Calculated properties

Within HSE06, Bi3CuO6 in P2/m is found to have a computed smallest direct gap of 1.59 eV, a computed Eg (with SOC) of 1.44 eV and a computed lowest direct energy gap with spin–orbit effects of 1.55 eV.
Within WC, AlPt3 in P-6m2 (at the lattice parameters of Au3Al) (remark: doubtful) is found to have a mean carrier speed at the Fermi energy of 5.472 10⁵ m/s.
InAu4Sc3 in P4/mmm was studied in r2SCAN, where its worst-axis ρ0λ equals 13.1 ×10⁻¹⁶ Ω m².
a rhombohedral Al2O3(0001)/hexagonal WN(0001) junction was studied in r2SCAN+rVV10 (remark: this method missed its lab check), where its static dielectric constant ε⊥ of the film perpendicular to its plane equals 11.3.